Simulation summary

Q: What does BLYP give for Cd4As2Br3 (Pa-3, No. 205)?
A: The computed minimum direct band gap is 0.76 eV.

Q: What does r²SCAN give for Mn5Co (Cmmm)?
A: The net spin moment is 0.00 μB/atom.

Task: estimate the r²SCAN result for Sc4RuIn3 (P4/mmm).
Answer: average interband dielectric loss factor ε″ over the 800–2500 nm band 29

Task: estimate the r2SCAN+rVV10 result for NaScIn2Br6 (R3, No. 146).
Answer: volume 31.0 Å3/atom

Task: estimate the DFT-LDA result for CoAg4Sn (C2/m, No. 12).
Answer: near-Fermi-level density of states (DOS, window half-width ≈ 0.2 eV) 0.913 states/eV per atom, spin polarization ratio near the Fermi energy -58.84 % and maximum spin magnetic moment on a single atom 1.384 Bohr magnetons

Q: What does HSE06 + SOC give for electrons in Pd(NO3)2 (P21/c) (remark: The electrons are so heavy that they may hop rather than move in bands, which the calculation assumes)?
A: The 300 K Seebeck coefficient when doped to 1e+18 carriers per cubic centimeter is -810 μV K⁻¹, the 300 K Seebeck coefficient when doped to 1e+19 carriers per cubic centimeter is -611 μV K⁻¹, the 300 K Seebeck coefficient when doped to 1e+20 carriers per cubic centimeter is -412 μV K⁻¹ and the 300 K Seebeck coefficient when doped to 1e+21 carriers per cubic centimeter is -211 μV K⁻¹.

Task: estimate the r²SCAN result for Y4RuPd3 (P4/mmm, No. 123).
Answer: volume 20.9 Å3/atom

Task: estimate the HSE06+D3(BJ) result for PNO2F6 (C2/m).
Answer: computed band gap 5.96 eV

Q: What does GGA-PBEsol give for Zr2VNiGe2 (P-4m2, No. 115) (remark: without LO-TO splitting)?
A: The ω_max(Γ) is 314 cm⁻¹.

Task: estimate the r²SCAN result for Sr2Au3InGa4 (P-4m2, No. 115).
Answer: optical absorption per unit volume of a small spherical particle in water between 400 and 700 nm 22 μm²/μm³ and optical absorption per unit volume of a small spherical particle in water between 700 and 1350 nm 5.7 μm²/μm³

Q: What does r2SCAN+rVV10 give for Ba3SnO(011) surface (Imma, No. 74) (terminated by half a plane of Ba, with O beneath and, on the other side, terminated by half a plane of Ba, with Ba2Sn beneath)?
A: The averaged surface energy E_surf is 0.82 J m⁻² and the mean tensile surface stress averaged over in-plane directions is 0.2 N/m.

Task: estimate the r²SCAN result for Y2NiIr3P4 (P-4m2, No. 115).
Answer: shear modulus 52.9 GPa, Young's modulus 145 GPa, Poisson ratio (ν) 0.37, density ρ 9.83 g/cm^3, inverse volume compressibility 184 GPa and Ranganathan–Ostoja-Starzewski anisotropy index 0.53